Simulation summary

According to r²SCAN+U and HSE06, columbite-type nickel(II) metavanadate [Pbcn, #60] has an optical dielectric constant of 6.28, an ionic part of the relative permittivity of 18.1, a refractive index (RI) of 2.51, a birefringence magnitude of 0.180, a sub-gap reflectivity R of 0.184 and an electronic part of the polarisability (αel) of 13.5 Å³ per formula unit. According to r²SCAN, orthorhombic NaPa₂WO₈ [Cmmm, #65] has an energy above the hull (EAH) of 161 meV/atom, an atomization energy per atom of 6.78 eV atom⁻¹, a theoretical density of 7.86 g/cc and a formation energy per atom including spin-orbit coupling of -3.085 eV atom⁻¹.